Pt₂GeSi (space group Pmma) / PET-OMat-S (machine-learned potential) / cell volume V 126.0 Å³ / number of atoms in the cell 8 / volume per atom 15.75 Å³